Computed values

K3SbO3 (P2_13) | r²SCAN | isochoric heat capacity (50 K): 51.8 J/(mol K) | isochoric heat capacity (100 K): 100.8 J/(mol K) | isochoric heat capacity (200 K): 137.9 J/(mol K) | isochoric heat capacity (298 K): 153.3 J/(mol K) | isochoric heat capacity (600 K): 168.0 J/(mol K) | isochoric heat capacity (1000 K): 172.2 J/(mol K)